DFT results

AgPd$_{3}$Fe$_{2}$ [P4/mmm] by r²SCAN → optical reflectivity R at 450 nm 56 %, optical reflectivity R at 550 nm 60 %, optical reflectivity R at 633 nm 62 %, optical reflectivity R at 650 nm 62 %